{"compound": "rhombohedral RaCaSe2", "space_group": "R-3m, no. 166", "method": "HSE", "volume of the unit cell (hexagonal axes, Z = 3) [Å³]": 390.9, "volume per atom [Å³]": 32.58}
{"compound": "InGa4Al", "space_group": "C2/m", "method": "GGA-PBEsol", "volume of the unit cell [Å³]": 233.1, "number of formula units Z": 2}
{"compound": "tetragonal Mo6SnSi", "space_group": "P4/mmm, no. 123", "method": "MS0", "volume of the unit cell [Å³]": 124.6, "number of formula units Z": 1}
{"compound": "monteponite (CdO)", "method": "HSE06+D3", "volume of the unit cell (8 atoms) [Å³]": 101.2}
{"compound": "cubic Cs2RbLaCl6", "space_group": "Fm-3m, no. 225", "method": "GGA-PBE", "volume of the unit cell [Å³]": 1669, "number of formula units Z": 4}
{"compound": "triclinic MgV5O10", "space_group": "P1, no. 1", "method": "r²SCAN+U", "volume of the unit cell (Z = 1) [Å³]": 174.7}
{"compound": "tetragonal Zn4PNCl2", "space_group": "I-42m, no. 121", "method": "r²SCAN+rVV10", "volume of the unit cell (16 atoms) [Å³]": 296.3}
{"compound": "tetragonal Al2AsP", "space_group": "P-4m2, no. 115", "method": "GGA-PBEsol", "volume of the unit cell [Å³]": 87.84, "number of formula units Z": 1}
{"compound": "cubic Nb3Mo", "space_group": "Pm-3n, no. 223", "method": "r²SCAN", "volume of the unit cell (8 atoms) [Å³]": 141.5}
{"compound": "tetragonal Mg2ZrAu4Ge", "space_group": "P4/mmm, no. 123", "method": "HSE", "volume of the unit cell [Å³]": 147.5, "number of formula units Z": 1, "volume per atom [Å³]": 18.44}
{"compound": "Lu2RuCu3Si4", "space_group": "P-4m2", "method": "r²SCAN", "volume of the unit cell [Å³]": 152.2, "number of formula units Z": 1}
{"compound": "rhombohedral SrCaN", "space_group": "R3m, no. 160", "method": "r²SCAN+rVV10", "volume of the unit cell (hexagonal axes) [Å³]": 237.0, "number of atoms in the cell": 9}